Computed values

compound & space group & method & remark & net moment per formula unit [μB] \\
\hline
Tl$_{3}$KF$_{6}$ & Fm-3m & HSE & - & 0.00 \\
Mo$_{12}$In$_{8}$O$_{47}$ & P1 & r²SCAN & - & 0.00 \\
GaPt$_{6}$Ni & P4/mmm & WC & - & 0.00 \\
HfOsB & Pmma & r²SCAN & - & 0.00 \\
B19 RhMo & - & r²SCAN & - & 0.00 \\
VRuHf$_{2}$O$_{8}$ & Cmm2 & GGA-PBE & another spin order may be lower & 0.94 \\
MoPb$_{2}$O$_{4}$ & P2$_{1}$/c & r2SCAN+U & - & 0.00 \\
NaC6H3O5N2·H2O & C2 & r2SCAN+rVV10 & - & 0.00 \\
CoSbSe & P213 & r2SCAN+rVV10 & - & 0.00 \\
B4Ir4Tm & P42/n, no. 86 & r²SCAN & 4f moments left out & 0.00 \\
WIr$_{2}$O$_{6}$ & P4$_{2}$/mnm & HSE & - & 0.00 \\
LiBC$_{4}$N$_{4}$ & P-43m & HSE & - & 0.00 \\
UCs$_{3}$S$_{4}$ & Cmmm & r2SCAN+rVV10 & - & 0.00 \\
PdNi2 & P-3m1 & LDA (VWN) & - & 1.56 \\
Mn$_{3}$OC$_{2}$N$_{4}$ & R-3m & r²SCAN & - & 0.00 \\
Zr$_{2}$ScS$_{4}$ & P4/mmm & r²SCAN & - & 0.00 \\
Cr$_{2}$Zr & I4$_{1}$/amd & r²SCAN & - & 0.00 \\
SrGeO3 & Pm-3m & r²SCAN & - & 0.00 \\
Na2HfCr3O8 & R-3m & PBE+U & another spin order may be lower & 7.99 \\
Ba3CdTc2O9 & P-3m1 & r²SCAN & - & 0.00 \\
IrFe$_{3}$Hf$_{2}$ & P6$_{3}$/mmc & r²SCAN & - & 0.00 \\
BaSeO$_{3}$ & R3c & r²SCAN & - & 0.00 \\
MoCu$_{2}$Na$_{2}$O$_{6}$ & C2 & r2SCAN+rVV10 & - & 0.00 \\
Al$_{7}$Ni$_{2}$Co$_{3}$Pt$_{2}$ & P2/m & r²SCAN & another spin order may be lower & 3.56 \\